DFT results

LaPdAu<sub>2</sub> [Pmmn, #59] by r2SCAN meta-GGA -> reflectance (450 nm) 40 %, reflectance (550 nm) 43 %, reflectance (633 nm) 48 %, reflectance (650 nm) 50 %
CsCl-type SmCd by r2SCAN meta-GGA -> reflectance (450 nm) 46 %, reflectance (550 nm) 50 %, reflectance (633 nm) 52 %, reflectance (650 nm) 53 %
Sr<sub>3</sub>Mg<sub>4</sub>Pt<sub>4</sub> [Immm, #71] by r2SCAN meta-GGA -> reflectance (450 nm) 45 %, reflectance (550 nm) 52 %, reflectance (633 nm) 58 %, reflectance (650 nm) 59 %
YScMgAg [P4mm, #99] by r2SCAN meta-GGA -> reflectance (450 nm) 48 %, reflectance (550 nm) 51 %, reflectance (633 nm) 54 %, reflectance (650 nm) 54 %
Ti<sub>4</sub>C<sub>3</sub>P [R-3m, #166] by r2SCAN meta-GGA -> reflectance (450 nm) 48 %, reflectance (550 nm) 47 %, reflectance (633 nm) 46 %, reflectance (650 nm) 46 %
cubic perovskite BaRuO3 [Pm-3m] by r2SCAN meta-GGA -> reflectance (450 nm) 26 %, reflectance (550 nm) 14 %, reflectance (633 nm) 9 %, reflectance (650 nm) 8 %
Ca<sub>2</sub>Pd<sub>4</sub>SnSb<sub>3</sub> [P-4m2, #115] by r2SCAN meta-GGA -> reflectance (450 nm) 27 %, reflectance (550 nm) 52 %, reflectance (633 nm) 62 %, reflectance (650 nm) 64 %
WRuRhIr [Pmmm] by r2SCAN meta-GGA -> reflectance (450 nm) 66 %, reflectance (550 nm) 67 %, reflectance (633 nm) 69 %, reflectance (650 nm) 69 %
Ba<sub>2</sub>Pt<sub>4</sub>Bi<sub>3</sub>Sb [P-4m2, #115] by r2SCAN+rVV10 -> reflectance (450 nm) 40 %, reflectance (550 nm) 44 %, reflectance (633 nm) 53 %, reflectance (650 nm) 53 %
Y<sub>3</sub>ScO [Pm-3m, #221] by r2SCAN meta-GGA -> reflectance (450 nm) 47 %, reflectance (550 nm) 50 %, reflectance (633 nm) 49 %, reflectance (650 nm) 49 %
NiRu<sub>2</sub>Pt<sub>2</sub> [I4/mmm, #139] by r2SCAN meta-GGA -> reflectance (450 nm) 73 %, reflectance (550 nm) 75 %, reflectance (633 nm) 76 %, reflectance (650 nm) 75 %
W<sub>4</sub>SiB [P4/mcc, #124] by r2SCAN meta-GGA -> reflectance (450 nm) 52 %, reflectance (550 nm) 54 %, reflectance (633 nm) 52 %, reflectance (650 nm) 52 %